* MnCoGe2 in P6_3/mmc: DFT (r2SCAN) volume of the conventional unit cell 110.6 Å³, number of formula units Z 2
* Y3CuO6 in P-1: hybrid DFT (HSE06) volume of the conventional unit cell 128.0 Å³, number of formula units Z 1
* Ba3Sc2Cr2As2O5 in I4/mmm: DFT (r2SCAN) unit-cell volume (28 atoms) 502.6 Å³
* Ca3WO6 in P21/c: hybrid DFT (HSE06) volume of the unit cell (20 atoms) 258.8 Å³, volume per atom 12.94 Å³
* CaIn2SiO6 in Cc: hybrid DFT (HSE06) volume of the unit cell 526.1 Å³, number of formula units Z 4, volume per atom 13.15 Å³
* GeSi3 in C2: PET-OMat-S (machine-learned potential) volume of the conventional unit cell (16 atoms) 306.4 Å³, volume per atom 19.15 Å³
* Ba16CuV7F48 in P-1: r2SCAN+U volume of the conventional unit cell 1236 Å³, number of formula units Z 1, volume per atom 17.17 Å³
* AgInS2 in R-3m: hybrid DFT (HSE06) cell volume V (hexagonal axes) 240.7 Å³, number of formula units Z 3
* Rb2P2S6 in Immm: HSE06+D3 unit-cell volume 511.8 Å³, number of atoms in the cell 20, volume per atom 25.59 Å³
* W4Nb3ReSn4 in Amm2: PET-OMat-S (machine-learned potential) volume of the conventional unit cell (24 atoms) 477.2 Å³
* CoPd2ZrO6 in P2/m: r2SCAN+U unit cell volume 114.9 Å³, number of formula units Z 1
* VNb4N5 in P-6m2: hybrid DFT (HSE06) unit cell volume (Z = 1) 102.2 Å³